First-principles data

V₃Ag [Pm-3m]
functional: r²SCAN
volume of the conventional unit cell: 57.23 Å³
number of atoms in the cell: 4

SrTiH₄ [R-3m]
functional: HISS
unit-cell volume (hexagonal axes, Z = 3): 188.5 Å³

Cd2Sn4S3Se3 [P2/m]
functional: GGA-PBEsol
unit cell volume: 284.2 Å³
number of formula units Z: 1

K₂TaNbO₆ [Amm2]
functional: revPBE
volume of the conventional unit cell (20 atoms): 420.2 Å³
volume per atom: 21.01 Å³

beryllium selenate [I-4]
functional: MACE-MPA-0 (machine-learned potential)
cell volume: 163.5 Å³
number of formula units Z: 2
volume per atom: 13.63 Å³

MgAg₂F₈ [I422]
functional: vdW-DF-cx
volume of the unit cell (Z = 2): 287.6 Å³

Cd₂TeSe [P-4m2]
functional: MACE-MPA-0 (machine-learned potential)
unit cell volume: 133.4 Å³
number of formula units Z: 1

trigonal potassium hexafluorogermanate
functional: r²SCAN
volume of the conventional unit cell: 125.8 Å³
number of atoms in the cell: 9

Na₂CuN [P-3m1]
functional: r²SCAN
volume of the unit cell: 62.32 Å³
number of formula units Z: 1

Ba₃PbZrS₆ [R-3c]
functional: r²SCAN
volume of the unit cell (hexagonal axes): 1849 Å³
number of atoms in the cell: 66

BaAlBO₃F₂ [P-62c]
functional: GGA-PBEsol
conventional cell volume (Z = 2): 190.8 Å³

Sr₂Zn₂Sb₃As [I4mm]
functional: r2SCAN+rVV10
unit cell volume: 418.2 Å³
number of formula units Z: 2
volume per atom: 26.14 Å³

Sn₂Ge₃SSe₄ [R3m]
functional: PET-OMat-S (machine-learned potential)
volume of the unit cell (hexagonal axes): 752.2 Å³
number of formula units Z: 3

LaBi₇Fe₆(BO₃)₁₄ [R-3]
functional: r2SCAN+U
conventional cell volume (hexagonal axes): 2339 Å³
number of formula units Z: 3
volume per atom: 11.14 Å³

Ti₆AlGe [P-6m2]
functional: r²SCAN
unit cell volume: 129.8 Å³
number of formula units Z: 1

La₂₀Mn₈AgC₁₂Sb₇ [Fm-3m]
functional: r²SCAN
volume of the conventional unit cell (Z = 4): 4462 Å³
volume per atom: 23.24 Å³